DFT results

DFT (r2SCAN) predicts that cubic ZnZr (Pm-3m) has a T_c (μ* = 0.10) of 0.00 K and a T_c (μ* = 0.16) of 0.00 K.